| Compound | Symmetry | Method | Remark | Magnetic moment [μB per formula unit] |
|---|---|---|---|---|
| GaSi₃Se | P3̄m1, No. 164 | r2SCAN+rVV10 | - | 0.00 |
| YZrIrO₆ | P321, No. 150 | r²SCAN | - | 0.00 |
| Sb₂Te₂S | R3̄m, No. 166 | r2SCAN+rVV10 | - | 0.00 |
| BiAlS₃ | C2/m, No. 12 | r2SCAN+rVV10 | - | 0.00 |
| Cu₂Ru₃O₈ | C2/m, No. 12 | r²SCAN | - | 0.00 |
| La₈Co₄O₁₇ | C2, No. 5 | r²SCAN | another spin order may be lower | 10.00 |
| NaRhF6 | R-3 | DFT-LDA | other calculations of this phase find no net moment | 1.98 |
| KAgMgSnO₄ | P2₁/c, No. 14 | r2SCAN+rVV10 | - | 0.00 |
| Al₂GeSiTe₆ | Cc, No. 9 | r2SCAN+rVV10 | - | 0.00 |
| BaCrReO₆ | P312, No. 149 | r2SCAN+U | - | 0.00 |
| Ni2TlP2 | I4/mmm | r²SCAN | - | 0.00 |
| SnZrVS₆ | P3m1, No. 156 | rev-vdW-DF2 | another spin order may be lower | 1.01 |